monoclinic BaS3O9 (P2_1), holes by HSE06 + SOC (remark: The holes are so heavy that they may hop rather than move in bands, which the calculation assumes) → highest power factor normalised by the relaxation time at 300 K 2.4 ×10¹⁰ W/(m K² s), highest power factor normalised by the relaxation time at 600 K 1.4 ×10¹⁰ W/(m K² s), highest power factor normalised by the relaxation time at 900 K 1.1 ×10¹⁰ W/(m K² s)
tetragonal Ca2As (I4/mmm), conduction-band electrons by r²SCAN + SOC (remark: The undoped crystal's own electrons and holes change the coefficient by 10 μV/K or more up to 10²⁰ per cm³ at 300 K, up to 10²⁰ at 600 K and up to 10²¹ at 900 K, and the second set's often at heavier doping and lower temperature too. Those values hang on the overlap, and on giving electrons and holes the same relaxation time. r2SCAN can close a real gap. HSE06 gives these bands a gap of 0.39 eV) → highest power factor normalised by the relaxation time at 300 K 3.2 ×10¹⁰ W/(m K² s), highest power factor normalised by the relaxation time at 600 K 6.6 ×10¹⁰ W/(m K² s), highest power factor normalised by the relaxation time at 900 K 14 ×10¹⁰ W/(m K² s)
In2Te2S (I41md), electrons by HSE06 + SOC → highest power factor normalised by the relaxation time at 300 K 12 ×10¹⁰ W/(m K² s), highest power factor normalised by the relaxation time at 600 K 28 ×10¹⁰ W/(m K² s), highest power factor normalised by the relaxation time at 900 K 39 ×10¹⁰ W/(m K² s)
monoclinic SnI2 (tin diiodide) (C2/m), holes by r²SCAN + SOC → highest power factor normalised by the relaxation time at 300 K 7.7 ×10¹⁰ W/(m K² s), highest power factor normalised by the relaxation time at 600 K 16 ×10¹⁰ W/(m K² s), highest power factor normalised by the relaxation time at 900 K 19 ×10¹⁰ W/(m K² s)
tetragonal RbZn4P3 (P4/mmm), holes by r²SCAN + SOC (remark: The undoped crystal's own electrons and holes change the coefficient by 10 μV/K or more up to 10¹⁹ per cm³ at 600 K and up to 10²⁰ at 900 K, and the second set's often at heavier doping and lower temperature too. Those values, of which some even have their sign reversed, hang on the gap, and on giving electrons and holes the same relaxation time. r2SCAN usually makes a gap too narrow. HSE06 gives these bands a gap of 0.96 eV) → highest power factor normalised by the relaxation time at 300 K 17 ×10¹⁰ W/(m K² s), highest power factor normalised by the relaxation time at 600 K 38 ×10¹⁰ W/(m K² s), highest power factor normalised by the relaxation time at 900 K 57 ×10¹⁰ W/(m K² s)
Li3TaO4 (P2/c), holes by HSE06 + SOC → highest power factor normalised by the relaxation time at 300 K 17 ×10¹⁰ W/(m K² s), highest power factor normalised by the relaxation time at 600 K 30 ×10¹⁰ W/(m K² s), highest power factor normalised by the relaxation time at 900 K 34 ×10¹⁰ W/(m K² s)
Sr2ZnN2 (I4/mmm), holes by HSE06 + SOC → highest power factor normalised by the relaxation time at 300 K 15 ×10¹⁰ W/(m K² s), highest power factor normalised by the relaxation time at 600 K 34 ×10¹⁰ W/(m K² s), highest power factor normalised by the relaxation time at 900 K 50 ×10¹⁰ W/(m K² s)
spinel Y2ZnSe4, conduction-band electrons by HSE06 + SOC → highest power factor normalised by the relaxation time at 300 K 1.8 ×10¹⁰ W/(m K² s), highest power factor normalised by the relaxation time at 600 K 5.1 ×10¹⁰ W/(m K² s), highest power factor normalised by the relaxation time at 900 K 9.1 ×10¹⁰ W/(m K² s)